Simulation summary

Crystal & Space group & Functional & Remark & Result \\
\hline
hafnium oxide (HfO$_{2}$) & #12 & r2SCAN meta-GGA & - & unit cell volume 347.8 Å³; number of formula units Z 8; volume per atom 14.49 Å³ \\
Hg$_{5}$MgSe$_{4}$Te$_{2}$ & #156 & PBEsol+U & - & unit cell volume (12 atoms) 365.4 Å³ \\
AlInSb$_{2}$ & #156 & PBE+D3(BJ) & - & unit cell volume 128.7 Å³; number of atoms in the cell 4; volume per atom 32.17 Å³ \\
ScAg5As & P4/mmm & HSE06 hybrid DFT & - & unit cell volume 137.6 Å³; number of atoms in the cell 7; volume per atom 19.65 Å³ \\
Bi$_{2}$GeMoO$_{8}$ & #11 & r2SCAN meta-GGA & - & unit cell volume 379.9 Å³; number of atoms in the cell 24 \\
Cr$_{2}$In & #139 & r2SCAN meta-GGA & - & unit cell volume (Z = 2) 86.16 Å³ \\
aluminum monoselenide (AlSe) & #225 & rev-vdW-DF2 & - & unit cell volume (8 atoms) 162.5 Å³ \\
quaternary Heusler CoCrFeGe & - & HISS & doubtful & unit cell volume 216.0 Å³; number of atoms in the cell 16 \\